## Li(O2)4 in P2/m
r2SCAN+rVV10 results
energy above the convex hull: 51 meV per atom
cohesive energy per atom: 3.06 eV/atom
density of states at the Fermi energy: 0.14 per eV per atom
γ_bare: 2.97 mJ/(mol K²)
D_calc: 2.14 g/cm³

## Ag2Sc2ZrS6 in P-31m
DFT-r2SCAN results
isochoric heat capacity CV at T = 50 K: 74 J/(mol K)
isochoric heat capacity CV at T = 100 K: 153 J/(mol K)
isochoric heat capacity CV at T = 200 K: 229 J/(mol K)
isochoric heat capacity CV at T = 298 K: 252 J/(mol K)
isochoric heat capacity CV at T = 600 K: 268 J/(mol K)
isochoric heat capacity CV at T = 1000 K: 272 J/(mol K)

## FePdS2 in P-6m2, -3% uniaxial strain along [0001]
PBEsol+DMFT results
Sommerfeld coefficient: 10.660 mJ/(mol K²)

## Y4Ni13C4 in Cmmm
DFT-r2SCAN results
energy above the convex hull: 8 meV per atom
cohesive energy per atom: 5.45 eV/atom
density of states at the Fermi energy: 0.44 per eV per atom
γ_bare: 21.8 mJ/(mol K²)
D_calc: 7.27 g/cm³

## SrMgB2O5 in P21/c
DFT-r2SCAN results
vibrational contribution to the entropy at 50 K: 9.0 J/(mol K)
vibrational contribution to the entropy at 100 K: 35.1 J/(mol K)
vibrational contribution to the entropy at 200 K: 92.7 J/(mol K)
vibrational contribution to the entropy at 298 K: 143.1 J/(mol K)
vibrational contribution to the entropy at 600 K: 259.2 J/(mol K)
vibrational contribution to the entropy at 1000 K: 360.9 J/(mol K)

## LaFeNi3Cu in P-6m2
DFT-r2SCAN results
energy above the convex hull: 53 meV per atom
cohesive energy per atom: 4.56 eV/atom
density of states at the Fermi energy: 0.62 per eV per atom
γ_bare: 8.76 mJ/(mol K²)
D_calc: 8.20 g/cm³

## Sc5HfZr2 in Pbam
DFT-r2SCAN results
energy above the convex hull: 85 meV per atom
cohesive energy per atom: 4.66 eV/atom
density of states at the Fermi energy: 1.34 per eV per atom
γ_bare: 25.36 mJ/(mol K²)
D_calc: 5.10 g/cm³
SOC-corrected formation energy: 0.071 eV/atom

## LaPt4Sn12 in Im-3
DFT-r2SCAN results
energy above the convex hull: 8 meV per atom
cohesive energy per atom: 4.32 eV/atom
density of states at the Fermi energy: 0.51 per eV per atom
γ_bare: 20.2 mJ/(mol K²)
D_calc: 9.21 g/cm³
SOC-corrected formation energy: -0.442 eV/atom